{"formula": "demicheleite-(I) (BiSI)", "sg": "Pnma", "xc": "BEEF-vdW", "unit-cell volume (12 atoms) [Å³]": 427.8, "volume per atom [Å³]": 35.65}